With DFT-r2SCAN, we obtain for BaGeN2 in No. 64 a Fröhlich coupling constant α for electrons of 1.41, a stabilisation energy of the electron polaron of 65 meV, an e⁻ polaron eff. mass of 0.45 m_0, a Fröhlich polaron coupling constant for holes of 2.87, a hole polaron stabilization energy of 133 meV and a polaron mass for holes of 2.6 m_0.

Calculations on Rb3CuO2 in P21/c with DFT-r2SCAN yield a Fröhlich coupling constant α for electrons of 3.84, a stabilisation energy of the electron polaron of 108 meV, an e⁻ polaron eff. mass of 1.8 m_0 and an effective LO phonon energy ħω_LO of 27 meV.

With r2SCAN+rVV10 and r2SCAN, we obtain for RbAgHfTe3 in No. 11 a Fröhlich coupling constant α for electrons of 1.33, a stabilisation energy of the electron polaron of 23 meV, an e⁻ polaron eff. mass of 0.78 m_0, a Fröhlich polaron coupling constant for holes of 1.14, a hole polaron stabilization energy of 19 meV and a polaron mass for holes of 0.51 m_0.

Calculations on PbSb2O6-type strontium metaantimonate in No. 162 with DFT-r2SCAN yield a Fröhlich coupling constant α for electrons of 2.04, a stabilisation energy of the electron polaron of 119 meV, an e⁻ polaron eff. mass of 0.62 m_0, a Fröhlich polaron coupling constant for holes of 6.62 and an effective LO phonon energy ħω_LO of 57 meV.

With DFT-r2SCAN, we obtain for MgIn2HfO6 in No. 146 a Fröhlich coupling constant α for electrons of 1.39, a stabilisation energy of the electron polaron of 104 meV, an e⁻ polaron eff. mass of 0.44 m_0, a Fröhlich polaron coupling constant for holes of 5.25, a hole polaron stabilization energy of 417 meV and a polaron mass for holes of 22 m_0.

Calculations on Y3ONS2 in C2/m with DFT-r2SCAN yield a Fröhlich coupling constant α for electrons of 2.17, a stabilisation energy of the electron polaron of 117 meV, an e⁻ polaron eff. mass of 1.8 m_0 and an effective LO phonon energy ħω_LO of 53 meV.

With DFT-r2SCAN, we obtain for HgIn2S4 in Fd-3m a Fröhlich coupling constant α for electrons of 0.518, a stabilisation energy of the electron polaron of 15 meV, an e⁻ polaron eff. mass of 0.099 m_0, a Fröhlich polaron coupling constant for holes of 1.81, a hole polaron stabilization energy of 52 meV and a polaron mass for holes of 1.4 m_0.

Calculations on LiSr4Si4N8F in P4nc with DFT-r2SCAN yield a Fröhlich coupling constant α for electrons of 1.99, a stabilisation energy of the electron polaron of 137 meV, an e⁻ polaron eff. mass of 1.1 m_0, a Fröhlich polaron coupling constant for holes of 2.49, a hole polaron stabilization energy of 175 meV and an effective LO phonon energy ħω_LO of 67 meV.

With DFT-r2SCAN, we obtain for K2ThF6 in No. 189 a Fröhlich coupling constant α for electrons of 9.47, a Fröhlich polaron coupling constant for holes of 13.8 and an effective LO phonon energy ħω_LO of 46 meV.

Calculations on K2SiO2(NH2)2 in No. 14 with DFT-r2SCAN yield a Fröhlich coupling constant α for electrons of 3.21, a stabilisation energy of the electron polaron of 141 meV, an e⁻ polaron eff. mass of 0.95 m_0 and an effective LO phonon energy ħω_LO of 42 meV.

With DFT-r2SCAN, we obtain for Dy2Zn(SO4)2(TeO3)2 in P-1 a Fröhlich coupling constant α for electrons of 5.43, a stabilisation energy of the electron polaron of 323 meV, a Fröhlich polaron coupling constant for holes of 7.82 and an effective LO phonon energy ħω_LO of 55 meV.

With DFT-r2SCAN, we obtain for Sr2MgWO6 in I4/m a Fröhlich coupling constant α for electrons of 3.59, a stabilisation energy of the electron polaron of 256 meV, an e⁻ polaron eff. mass of 3.8 m_0 and an effective LO phonon energy ħω_LO of 68 meV.

Calculations on gallium monosulfide (GaS) in No. 160 with r2SCAN+rVV10 and r2SCAN yield a Fröhlich coupling constant α for electrons of 0.574, a stabilisation energy of the electron polaron of 25 meV, an e⁻ polaron eff. mass of 0.52 m_0, a Fröhlich polaron coupling constant for holes of 0.746, a hole polaron stabilization energy of 33 meV and a polaron mass for holes of 0.63 m_0.